DFT results

monoclinic Ag2 Cd1 S1 Si1 Te3 (Cm, No. 8) by r2SCAN+rVV10 and r2SCAN (remark: signs depend on the cell's orientation) => piezoelectric stress coefficient (e31) -0.11 C/m², piezoelectric stress coefficient (e32) 0.18 C/m², piezoelectric stress coefficient (e33) 0.01 C/m², piezoelectric stress coefficient (e35) 0.02 C/m²
tetragonal Hf2 In1 Pd2 Sb1 (I-42d, No. 122) by r²SCAN (remark: signs depend on the cell's orientation) => piezoelectric stress coefficient (e14) -0.12 C/m², piezoelectric stress coefficient (e36) -0.11 C/m²
monoclinic Cu1 Ga1 Mn1 S3 (Cm, No. 8) by r2SCAN and HSE06 (remark: signs depend on the cell's orientation) => piezoelectric stress coefficient (e11) 0.14 C/m², piezoelectric stress coefficient (e12) -0.05 C/m², piezoelectric stress coefficient (e13) -0.07 C/m², piezoelectric stress coefficient (e15) 0.02 C/m², piezoelectric stress coefficient (e24) 0.08 C/m², piezoelectric stress coefficient (e26) -0.09 C/m²
rhombohedral Fe1 Ni2 O6 Ta1 (R3, No. 146) by r2SCAN+U and HSE06 (remark: signs depend on the cell's orientation) => piezoelectric stress coefficient (e11) 0.04 C/m², piezoelectric stress coefficient (e14) 0.28 C/m², piezoelectric stress coefficient (e15) 1.45 C/m², piezoelectric stress coefficient (e22) 0.58 C/m², piezoelectric stress coefficient (e31) 0.41 C/m², piezoelectric stress coefficient (e33) 0.74 C/m²
orthorhombic Ba2 In1 La1 Se5 (Cmc2_1, No. 36) by r2SCAN+rVV10 and r2SCAN (remark: signs depend on the cell's orientation) => piezoelectric stress coefficient (e15) 0.05 C/m², piezoelectric stress coefficient (e24) 0.18 C/m², piezoelectric stress coefficient (e31) -0.02 C/m², piezoelectric stress coefficient (e32) 0.25 C/m², piezoelectric stress coefficient (e33) -0.09 C/m²
defect chalcopyrite MgGa2Se4 by r2SCAN+rVV10 and r2SCAN (remark: signs depend on the cell's orientation) => piezoelectric stress coefficient (e14) 0.13 C/m², piezoelectric stress coefficient (e15) -0.01 C/m², piezoelectric stress coefficient (e31) -0.02 C/m², piezoelectric stress coefficient (e36) 0.19 C/m²
rhombohedral Ba1 Bi3 Fe3 O12 Ti1 (R3, No. 146) by r2SCAN+U and HSE06 (remark: signs depend on the cell's orientation) => piezoelectric stress coefficient (e11) -0.17 C/m², piezoelectric stress coefficient (e14) 0.03 C/m², piezoelectric stress coefficient (e15) -3.35 C/m², piezoelectric stress coefficient (e22) 0.87 C/m², piezoelectric stress coefficient (e31) -2.40 C/m², piezoelectric stress coefficient (e33) -3.47 C/m²
Sr3Fe3SbSi2O14 (P321) by r2SCAN+U and HSE06 (remark: signs depend on the cell's orientation) => piezoelectric stress coefficient (e11) -0.52 C/m², piezoelectric stress coefficient (e14) -0.01 C/m²
tetragonal Ba2 Bi1 Ca2 O1 Sb1 (I4mm, No. 107) by r2SCAN+rVV10 and r2SCAN (remark: signs depend on the cell's orientation) => piezoelectric stress coefficient (e15) 0.01 C/m², piezoelectric stress coefficient (e31) -0.05 C/m², piezoelectric stress coefficient (e33) 0.16 C/m²
orthorhombic ordered InAs0.75P0.25 (Pmm2, No. 25) by r2SCAN+rVV10 and r2SCAN (remark: signs depend on the cell's orientation) => piezoelectric stress coefficient (e15) -0.06 C/m², piezoelectric stress coefficient (e24) 0.06 C/m², piezoelectric stress coefficient (e31) -0.05 C/m², piezoelectric stress coefficient (e32) 0.06 C/m², piezoelectric stress coefficient (e33) 0.00 C/m²
tetragonal Hf1 N2 O1 Zr1 (I4mm, No. 107) by r²SCAN (remark: signs depend on the cell's orientation) => piezoelectric stress coefficient (e15) 0.01 C/m², piezoelectric stress coefficient (e31) 0.03 C/m², piezoelectric stress coefficient (e33) 0.06 C/m²
triclinic Ba1 Fe2 O8 P2 (P1, No. 1) by r2SCAN+U and HSE06 (remark: signs depend on the cell's orientation) => piezoelectric stress coefficient (e21) -0.04 C/m², piezoelectric stress coefficient (e22) -0.03 C/m², piezoelectric stress coefficient (e23) -0.04 C/m², piezoelectric stress coefficient (e24) -0.23 C/m², piezoelectric stress coefficient (e25) -0.03 C/m², piezoelectric stress coefficient (e26) 0.21 C/m²
triclinic Nb2 O11 Sr6 (P1, No. 1) by r²SCAN (remark: signs depend on the cell's orientation) => piezoelectric stress coefficient (e21) 0.05 C/m², piezoelectric stress coefficient (e22) -0.17 C/m², piezoelectric stress coefficient (e23) 0.09 C/m², piezoelectric stress coefficient (e24) -0.02 C/m², piezoelectric stress coefficient (e25) -0.09 C/m², piezoelectric stress coefficient (e26) -0.03 C/m²
orthorhombic S5 Sn1 Sr2 Zn1 (Cmc2_1, No. 36) by r²SCAN (remark: signs depend on the cell's orientation) => piezoelectric stress coefficient (e15) 0.19 C/m², piezoelectric stress coefficient (e24) -0.08 C/m², piezoelectric stress coefficient (e31) 0.19 C/m², piezoelectric stress coefficient (e32) 0.42 C/m², piezoelectric stress coefficient (e33) 0.72 C/m²
LaScMoO6 (P312) by r²SCAN (remark: signs depend on the cell's orientation) => piezoelectric stress coefficient (e14) -1.10 C/m², piezoelectric stress coefficient (e22) 0.79 C/m²
triclinic ordered Ba0.5Ca1.5Si5O3N6 (P1, No. 1) by r²SCAN (remark: signs depend on the cell's orientation) => piezoelectric stress coefficient (e11) 0.08 C/m², piezoelectric stress coefficient (e12) 0.75 C/m², piezoelectric stress coefficient (e13) 0.01 C/m², piezoelectric stress coefficient (e14) -1.37 C/m², piezoelectric stress coefficient (e15) -0.02 C/m², piezoelectric stress coefficient (e16) -0.07 C/m²
monoclinic B3 Ca4 O10 Y1 (Cm, No. 8) by r²SCAN (remark: signs depend on the cell's orientation) => piezoelectric stress coefficient (e11) 0.25 C/m², piezoelectric stress coefficient (e12) 0.46 C/m², piezoelectric stress coefficient (e13) -0.18 C/m², piezoelectric stress coefficient (e15) 0.24 C/m², piezoelectric stress coefficient (e24) 0.26 C/m², piezoelectric stress coefficient (e26) 0.62 C/m²
monoclinic In2 Se2 Te2 Zn1 (C2, No. 5) by r2SCAN+rVV10 and r2SCAN (remark: signs depend on the cell's orientation) => piezoelectric stress coefficient (e14) 0.03 C/m², piezoelectric stress coefficient (e16) 0.21 C/m², piezoelectric stress coefficient (e21) 0.18 C/m², piezoelectric stress coefficient (e22) 0.02 C/m², piezoelectric stress coefficient (e23) -0.19 C/m², piezoelectric stress coefficient (e25) 0.03 C/m²
orthorhombic Ag2 Se3 Si1 (Cmc2_1, No. 36) by r2SCAN+rVV10 and r2SCAN (remark: signs depend on the cell's orientation) => piezoelectric stress coefficient (e15) -0.15 C/m², piezoelectric stress coefficient (e24) -0.17 C/m², piezoelectric stress coefficient (e31) -0.25 C/m², piezoelectric stress coefficient (e32) -0.16 C/m², piezoelectric stress coefficient (e33) -0.16 C/m²
triclinic Co1 O12 V5 (P1, No. 1) by r2SCAN+U and HSE06 (remark: signs depend on the cell's orientation) => piezoelectric stress coefficient (e11) -0.05 C/m², piezoelectric stress coefficient (e12) -0.14 C/m², piezoelectric stress coefficient (e13) 0.05 C/m², piezoelectric stress coefficient (e14) 0.01 C/m², piezoelectric stress coefficient (e15) -0.04 C/m², piezoelectric stress coefficient (e16) -0.02 C/m²
orthorhombic Al1 B1 S3 (Cmc2_1, No. 36) by r2SCAN+rVV10 and r2SCAN (remark: signs depend on the cell's orientation) => piezoelectric stress coefficient (e15) -0.07 C/m², piezoelectric stress coefficient (e24) 0.03 C/m², piezoelectric stress coefficient (e31) -0.26 C/m², piezoelectric stress coefficient (e32) 0.00 C/m², piezoelectric stress coefficient (e33) 0.21 C/m²
monoclinic N2 O3 Zr3 (Cm, No. 8) by r²SCAN (remark: signs depend on the cell's orientation) => piezoelectric stress coefficient (e11) 0.18 C/m², piezoelectric stress coefficient (e12) 0.36 C/m², piezoelectric stress coefficient (e13) 0.06 C/m², piezoelectric stress coefficient (e15) -0.01 C/m², piezoelectric stress coefficient (e24) 0.09 C/m², piezoelectric stress coefficient (e26) 0.14 C/m²
trigonal Ba1 Nb1 S6 Ta1 (P3, No. 143) by r2SCAN+rVV10 and r2SCAN (remark: signs depend on the cell's orientation) => piezoelectric stress coefficient (e11) -0.23 C/m², piezoelectric stress coefficient (e14) -0.02 C/m², piezoelectric stress coefficient (e15) 0.17 C/m², piezoelectric stress coefficient (e22) -0.01 C/m², piezoelectric stress coefficient (e31) -0.66 C/m², piezoelectric stress coefficient (e33) -0.72 C/m²
monoclinic Cd1 Cu2 S3 Se1 Si1 (Cm, No. 8) by r²SCAN (remark: signs depend on the cell's orientation) => piezoelectric stress coefficient (e11) 0.00 C/m², piezoelectric stress coefficient (e12) -0.02 C/m², piezoelectric stress coefficient (e13) -0.02 C/m², piezoelectric stress coefficient (e15) 0.30 C/m², piezoelectric stress coefficient (e24) -0.27 C/m², piezoelectric stress coefficient (e26) -0.01 C/m²
triclinic Bi2 Mg1 O6 Ti1 (P1, No. 1) by r²SCAN (remark: signs depend on the cell's orientation) => piezoelectric stress coefficient (e21) 0.82 C/m², piezoelectric stress coefficient (e22) -1.57 C/m², piezoelectric stress coefficient (e23) -0.34 C/m², piezoelectric stress coefficient (e24) 1.46 C/m², piezoelectric stress coefficient (e25) -0.13 C/m², piezoelectric stress coefficient (e26) -1.28 C/m²
monoclinic ordered AgAlTe0.5S1.5 (C2, No. 5) by r²SCAN (remark: signs depend on the cell's orientation) => piezoelectric stress coefficient (e34) -0.17 C/m², piezoelectric stress coefficient (e36) -0.14 C/m²
tetragonal ordered Ba0.5Sr0.5CuSF (P4mm, No. 99) by r²SCAN (remark: signs depend on the cell's orientation) => piezoelectric stress coefficient (e15) -0.16 C/m², piezoelectric stress coefficient (e31) -0.20 C/m², piezoelectric stress coefficient (e33) -0.04 C/m²